First-principles data

[r2SCAN, harmonic] orthorhombic Ti₃O₃N₂ in No. 63: upper-to-lower edge frequency ratio of the lowest phonon band gap (r2SCAN, 1 if no gap) = 1, zero-point energy E_ZP from r2SCAN phonons = 75.9 meV atom⁻¹, vibrational entropy S_vib at 298 K (r2SCAN) = 124.8 J/(mol K)
[r2SCAN, harmonic] orthorhombic In₂BaTe₄ in No. 66: upper-to-lower edge frequency ratio of the lowest phonon band gap (r2SCAN, 1 if no gap) = 1, zero-point energy E_ZP from r2SCAN phonons = 17.7 meV atom⁻¹, vibrational entropy S_vib at 298 K (r2SCAN) = 339.5 J/(mol K)
[r2SCAN+rVV10, harmonic] trigonal Be₁₃Cu₂Te₁₄ in No. 156: upper-to-lower edge frequency ratio of the lowest phonon band gap (r2SCAN, 1 if no gap) = 1.23, zero-point energy E_ZP from r2SCAN phonons = 49.3 meV atom⁻¹, vibrational entropy S_vib at 298 K (r2SCAN) = 812 J/(mol K)
[r2SCAN+rVV10, harmonic] trigonal Li₂CsSb in No. 164: upper-to-lower edge frequency ratio of the lowest phonon band gap (r2SCAN, 1 if no gap) = 1.52, zero-point energy E_ZP from r2SCAN phonons = 31.4 meV atom⁻¹, vibrational entropy S_vib at 298 K (r2SCAN) = 152.0 J/(mol K)
[r2SCAN, harmonic] hexagonal AgCl in No. 194: upper-to-lower edge frequency ratio of the lowest phonon band gap (r2SCAN, 1 if no gap) = 1, zero-point energy E_ZP from r2SCAN phonons = 18.2 meV atom⁻¹, vibrational entropy S_vib at 298 K (r2SCAN) = 96.8 J/(mol K); vs experiment: AgCl (chlorargyrite, Fm-3m): standard entropy 96.2 J/(mol K) (298.15 K)
[r2SCAN, harmonic] monoclinic Al₂CaO₄ in No. 11: upper-to-lower edge frequency ratio of the lowest phonon band gap (r2SCAN, 1 if no gap) = 1, zero-point energy E_ZP from r2SCAN phonons = 82.7 meV atom⁻¹, vibrational entropy S_vib at 298 K (r2SCAN) = 89.6 J/(mol K); vs experiment: Al2CaO4 (P21/c): standard entropy 27.25 cal/(mol K) (298 K)
[r2SCAN, harmonic] monoclinic Mn₄KO₈ in No. 8, element: K: upper-to-lower edge frequency ratio of the lowest phonon band gap (r2SCAN, 1 if no gap) = 1.03, zero-point energy E_ZP from r2SCAN phonons = 74.2 meV atom⁻¹, vibrational entropy S_vib at 298 K (r2SCAN) = 211 J/(mol K), average vibrational frequency of K (r2SCAN) = 122 cm^-1, K-sublattice mean force constant at the r2SCAN level = 44 N/m, single-axis r.m.s. atomic displacement √⟨u²⟩ of K at T = 0 K (r2SCAN meta-GGA) = 0.0669 Å
[r2SCAN+rVV10, harmonic] triclinic In₂CsTe₄ in No. 2: upper-to-lower edge frequency ratio of the lowest phonon band gap (r2SCAN, 1 if no gap) = 1.14, zero-point energy E_ZP from r2SCAN phonons = 16.8 meV atom⁻¹, vibrational entropy S_vib at 298 K (r2SCAN) = 360.5 J/(mol K)